Simulation summary

When CdCN2 in R-3m, #166 ([11-20], [1-100] shear strain component = +1.2%) is calculated with r2SCAN+D3(BJ), the lowest optical phonon frequency at Γ (imaginary shown as negative) is 198.9 cm⁻¹, the average high-frequency dielectric constant is 4.152 and the n_avg (long-wavelength limit, mean over directions) is 2.038.
We ran r2SCAN shifted to the HSE06 gap on wurtsalt ZrZnN2 in P3m1, #156 and found that its index of refraction at 589 nm for light polarized perpendicular to the c-axis is 2.89 and its refractive index at 589 nm for light polarized along c is 2.67.
When the barium lanthanum manganese hydride BaLaMnH6 in F-43m, #216 is calculated with DFT (r2SCAN), the Mn 3d orbital occupancy per atom is 6.2, the Mn 3d-band center vs. VBM (occupied states) is -0.78 eV, the H 1s orbital occupancy per atom is 1.3 and the H 1s-band center vs. VBM (occupied states) is -4.09 eV.
We ran r2SCAN+U on the hafnium titanium oxide Hf2TiO6 in P42/mnm, #136 and found that its modulus of rigidity (G) is 112 GPa and its Young's modulus (Y) is 289 GPa.
We ran DFT (r2SCAN) on CsRbPtF6 in P-31c and found that its Cs 5p orbital occupancy per atom is 6.0, its Cs 5p-band center vs. VBM (occupied states) is -5.98 eV, its Rb 4p orbital occupancy per atom is 6.0, its Rb 4p-band center vs. VBM (occupied states) is -8.53 eV, its Pt 5d orbital occupancy per atom is 7.4 and its Pt 5d-band center vs. VBM (occupied states) is -2.97 eV.
When Ag7Zn2Ga2 intermetallic in Imm2, #44 is calculated with DFT (r2SCAN), the elastic tensor component C44 is 42.3 GPa, the elastic tensor component C55 is 12.5 GPa and the elastic tensor component C66 is 27.5 GPa.
We ran r2SCAN shifted to the HSE06 gap on chalcopyrite GaCuSe2 and found that its computed absorption edge offset above E_g is 0.09 eV, its threshold energy for direct absorption of 10 per micrometer is 2.53 eV, its α_dir(589 nm) is 6.1 per μm and its photovoltaic efficiency limit of a 0.5 μm film from direct optical transitions is 30.7 %.
When CuAgGeF6 in P-31c, #163 is calculated with DFT (r2SCAN), the mean atoms-in-molecules (AIM) charge on Ag is 0.85 e, the mean atoms-in-molecules (AIM) charge on Cu is 0.85 e, the mean atoms-in-molecules (AIM) charge on Ge is 2.78 e and the mean atoms-in-molecules (AIM) charge on F is -0.75 e.
We ran DFT (r2SCAN) on FeNi3 intermetallic in I4/mmm, #139 and found that its modulus of rigidity (G) is 96.3 GPa, its Young's modulus (Y) is 250 GPa, its negative ratio of transverse to axial strain is 0.30, its ρ_calc is 8.88 g/cc, its hydrostatic bulk modulus is 210 GPa and its universal anisotropy index (5G_V/G_R + K_V/K_R − 6) is 0.81.
We ran r2SCAN+U+rVV10 on CrSr2O3Br in P4/nmm, #129 (at 300 kelvin) and found that its third-order force as a percentage of the second-order force for classical thermal displacements is 16, its percentage share of four-phonon interactions in the scattering of heat-conducting phonons is 8 and its 100 × κ_C/(κ_P + κ_C) is 5.
When the cesium lead chloride Cs3Pb2Cl9 in P-3m1, #164 is calculated with r2SCAN+rVV10, the occupied Cl 3p band centre relative to E_F is -2.54 eV.
When Mg3Cu8Zn in R3m is calculated with DFT (r2SCAN), the N(E_F) is 0.38 per eV per atom.